Computed values

- barium lead zirconium oxide (BaPbZr2O6) (space group Imm2): AFQMC on cohesion (against r2SCAN) AFQMC correction to the cohesive energy 0.11 eV per atom
- cubic K2SnCl6 (space group Fm-3m): AFQMC on cohesion (against r2SCAN+rVV10) AFQMC correction to the cohesive energy -0.03 eV per atom
- GeInS3 (space group P-31m): AFQMC on cohesion (against r2SCAN) AFQMC correction to the cohesive energy 0.10 eV per atom